- Re$_3$S$_5$Te (Cm): HSE06+D3(BJ) cell volume V (Z = 2) 313.9 Å³, volume per atom 17.44 Å³
- Ti$_2$ReRu (Fm$\bar{3}$m): DFT (PBE) volume of the unit cell (16 atoms) 237.9 Å³
- ZnMoN$_2$ (P6$_3$/mmc): AM05 conventional cell volume (Z = 2) 76.94 Å³, volume per atom 9.618 Å³
- NaCrGe2O6 (C2/c): r2SCAN+U unit-cell volume (Z = 4) 457.2 Å³, volume per atom 11.43 Å³
- Y$_3$AlSe$_2$ (Immm): r2SCAN meta-GGA unit-cell volume 301.6 Å³, number of atoms in the cell 12
- NbMo2Te6 (P-6m2): r2SCAN+rVV10 unit cell volume (9 atoms) 244.5 Å³, volume per atom 27.17 Å³
- Ba$_4$AuPTeS (Pm): r2SCAN meta-GGA volume of the unit cell (Z = 2) 599.8 Å³
- Y4GaN5 (Immm): PET-MAD-S 1.6 (machine-learned potential) unit cell volume 275.7 Å³, number of atoms in the cell 20
- NaYSe$_2$ (R$\bar{3}$m): r2SCAN+rVV10 volume of the unit cell (hexagonal axes, 12 atoms) 301.8 Å³, volume per atom 25.15 Å³
- CdSn$_4$Se$_5$ (I4/mmm): r2SCAN+SOC cell volume 534.4 Å³, number of atoms in the cell 20
- Ba$_4$Zr$_3$S$_{10}$ (I4/mmm): r2SCAN+rVV10 volume of the conventional unit cell 890.5 Å³, number of formula units Z 2
- ScInGaAlN$_4$ (Pm): DFT (PBE) volume of the unit cell 104.8 Å³, number of formula units Z 1, volume per atom 13.09 Å³
- Mg$_2$NaInSe$_4$ (Cm): r2SCAN meta-GGA unit cell volume 449.8 Å³, number of formula units Z 2
- Cs$_2$CuFeCl$_6$ (I4/mmm): r2SCAN meta-GGA cell volume V 516.4 Å³, number of atoms in the cell 20
- MgPd$_5$P$_4$ (Pnnm): r2SCAN+rVV10 volume of the unit cell 312.2 Å³, number of formula units Z 2
- PtGe (P$\bar{3}$m1): SCAN (remark: doubtful: it relaxed to a cell whose proportions differ from the given one's by over 8%) cell volume 164.3 Å³, number of atoms in the cell 8